Computed values

At the r2SCAN level, Sr3SmRhO6 in R-3c (remark: 4f levels left out) shows an E_hull of 0.0 meV atom⁻¹ and a theoretical density of 6.38 g/cc.
According to r²SCAN+rVV10, hafnium yttrium silicon oxynitride glass (Y/(Hf+Y+Si) = 0.39, Si/(Hf+Y+Si) = 0.11, N/(N+O) = 0.13) (remark: a learned potential made the glass) has a ⟨Z*⟩ of Hf of 4.71 e, a ⟨Z*⟩ of N of -2.90 e, a ⟨Z*⟩ of O of -2.42 e, a ⟨Z*⟩ of Si of 3.34 e and a ⟨Z*⟩ of Y of 3.84 e.